Calculated properties

Ca2 Ga3 Pd4 Sc1 in No. 115 by DFT (r2SCAN) => DOS at the Fermi level 0.53 per eV per atom
Ge1 O1 Sr3 in No. 74 by r2SCAN with spin–orbit coupling (remark: The undoped crystal's own electrons and holes change the coefficient by 10 μV/K or more up to 10¹⁸ per cm³ at 600 K and up to 10¹⁹ at 900 K, and the second set's often at heavier doping and lower temperature too. Those values hang on the gap, and on giving electrons and holes the same relaxation time. r2SCAN usually makes a gap too narrow. HSE06 gives these bands a gap of 0.56 eV) => thermopower S (undoped, a direction, 300 K) -24 μV/K, thermopower S (undoped, a direction, 600 K) -44 μV/K, thermopower S (undoped, a direction, 900 K) -36 μV/K, thermopower S (undoped, b direction, 300 K) -146 μV/K, thermopower S (undoped, b direction, 600 K) 20 μV/K, thermopower S (undoped, b direction, 900 K) 41 μV/K
Bi2 Sb1 Zr4 in No. 122 by DFT (r2SCAN) => magnitude of C_Q(Bi) 98.5 MHz, highest NQR transition frequency for Bi 15.3 MHz, main component V_zz of the EFG tensor at Sb 5.69 ×10²¹ V/m², Sb quadrupolar asymmetry parameter η_Q 0.00, magnitude of C_Q(Sb) 74.7 MHz, highest NQR transition frequency for Sb 22.4 MHz
Fe1 Pt1 Ta2 in No. 123 by DFT (r2SCAN) => Néel transition temperature 314 K, mean-field ordering temperature 433 K, magnon bandwidth 320 meV
Be1 O3 Zn2 in No. 44 by DFT (r2SCAN) => net magnetization 0.0 Bohr magnetons per atom
Bi1 S3 Sc1 in No. 11 by r2SCAN with spin–orbit coupling (remark: The undoped crystal's own electrons and holes change the coefficient by 10 μV/K or more up to 10¹⁸ per cm³ at 900 K, and the second set's often at heavier doping and lower temperature too. Those values hang on the gap, and on giving electrons and holes the same relaxation time. r2SCAN usually makes a gap too narrow. HSE06 gives these bands a gap of 1.39 eV) => intrinsic S at T = 600 K (DOS scattering model) 147 μV/K, intrinsic S at T = 900 K (DOS scattering model) 37 μV/K
In1 Pt4 Ti1 in No. 63 by DFT (r2SCAN) => atomic volume 17 Å3/atom
monolayer SnSe/Ti(10-11) by r2SCAN+rVV10 (remark: the sheet didn't stay whole) => energy per unit area to separate the interface into unrelaxed slabs 4.26 J/m^2, work function Φ of the contact 4.06 eV, E_vac(with sheet) − E_vac(without sheet) 0.159 eV
Mg1 Pb1 S1 Se5 Sn4 in No. 6 by DFT (r2SCAN) (remark: doubtful: the cell and its end members may not have kept one structure) => energy of mixing ΔE_mix (reference states: MgPbSn4Se6 and MgPbSn4S6, both in space group P2/m) -7.629 meV per atom
Ba4 Bi3 O12 Sb1 in No. 12, free carriers (electrons) by r2SCAN with spin–orbit coupling (remark: The undoped crystal's own electrons and holes change the coefficient by 10 μV/K or more up to 10¹⁸ per cm³ at 900 K, and the second set's often at heavier doping and lower temperature too. Those values hang on the gap, and on giving electrons and holes the same relaxation time. r2SCAN usually makes a gap too narrow. HSE06 gives these bands a gap of 1.33 eV) => peak thermoelectric power factor per relaxation time at 300 K 8.6 ×10¹⁰ W/(m K² s), peak thermoelectric power factor per relaxation time at 600 K 22 ×10¹⁰ W/(m K² s), peak thermoelectric power factor per relaxation time at 900 K 29 ×10¹⁰ W/(m K² s)
Al5 Mo1 in No. 182 by OFR2 (remark: doubtful: it includes the strain energy of another functional's geometry) => E_form -0.2 eV atom⁻¹
Au6 Ba1 Ga4 Sr1 in No. 191 by TM (remark: doubtful) => N(E) within ~0.4 eV of E_F 0.472 states/eV per atom